Q: What does DFT-HSE06 give for InPd₆V in P4/mmm, #123 (remark: other calculations of this phase find no net moment)?
A: The net magnetic moment is 1.90 μB/formula unit.

Q: What does r2SCAN+U give for Cl₆NiZr in Pnn2, #34?
A: The net magnetic moment is 0.00 μB/formula unit.